crystal, space group, theory, result
monoclinic HfO₈Ti₃, P2/m, r²SCAN+D3(BJ), cell volume 130.2 Å³; number of formula units Z 1; volume per atom 10.85 Å³
trigonal GeSi₅, P3m1, SCAN+rVV10, volume of the conventional unit cell 121.6 Å³; number of formula units Z 1; volume per atom 20.27 Å³
rhombohedral PbSnSr₂Te₄, R3̄m, r²SCAN+rVV10, "unit cell volume (hexagonal axes, 24 atoms) 848.2 Å³; volume per atom 35.34 Å³"
full-Heusler Ga₂IrLi, -, r²SCAN, unit cell volume (16 atoms) 219.3 Å³
monoclinic B₂S₆Sr₃, C2/c, HSE06, unit cell volume (Z = 4) 1036 Å³
trigonal Al₂C₂Ca, P3̄m1, mBEEF, cell volume V (5 atoms) 64.87 Å³
rhombohedral B₇H₃O₉, R3, PBE, "cell volume (hexagonal axes, 57 atoms) 1581 Å³"
SnO2, P6222, PBE, volume of the conventional unit cell (9 atoms) 209.1 Å³; volume per atom 23.23 Å³
half-Heusler ErPtSb, -, rVV10+U, conventional cell volume (12 atoms) 291.8 Å³
orthorhombic BaMg₂P₂, Fddd, PET-OMAD-S (machine-learned potential), unit-cell volume 998.8 Å³; number of formula units Z 8
rhombohedral C₄Ti₄V₃Zr, R3m, PBEsol, "unit cell volume (hexagonal axes, Z = 3) 451.4 Å³"
orthorhombic CdPb₃S₂Te₂, Cmm2, PBEsol, volume of the unit cell 452.7 Å³; number of formula units Z 2
tetragonal CsF₄Fe, P4/mmm, r²SCAN+U, volume of the conventional unit cell (6 atoms) 102.1 Å³
rhombohedral CsNa₂P, R3̄m, LDA, "unit-cell volume (hexagonal axes, 12 atoms) 347.6 Å³; volume per atom 28.96 Å³"
1T-NbTe2, P-3m1, optB86b-vdW, volume of the unit cell (3 atoms) 79.30 Å³; volume per atom 26.43 Å³
trigonal ordered GaSe₀.₅S₀.₅, P3m1, rVV10, unit cell volume 191.7 Å³; number of atoms in the cell 8
cubic NaNp₃O₁₂Rb₄, Im3̄m, r²SCAN, volume of the unit cell 648.8 Å³; number of formula units Z 2
triclinic Cu₂MoTe₅, P1, r²SCAN+rVV10, unit-cell volume (80 atoms) 2154 Å³
tetragonal magnesium molybdate, I4₁/amd, r²SCAN, volume of the unit cell (24 atoms) 300.2 Å³
rhombohedral Cu₃Mg, R3̄m, EAM (force field), cell volume (hexagonal axes) 178.4 Å³; number of atoms in the cell 12; volume per atom 14.87 Å³
alpha-VIr, Cmmm, "MACE-MPA-0 (a learned potential that was trained on PBE), at its own relaxed structure and not DFT's", cell volume V 109.9 Å³; number of formula units Z 4; volume per atom 13.74 Å³
rhombohedral NbV₄, R3̄m, PBEsol, unit cell volume (hexagonal axes) 209.5 Å³; number of atoms in the cell 15
SrPbSe2, R-3m, optB88-vdW, "volume of the unit cell (hexagonal axes, 12 atoms) 370.3 Å³"
alpha-CrF4, P42/mnm, r²SCAN+U+rVV10, volume of the conventional unit cell (Z = 4) 238.0 Å³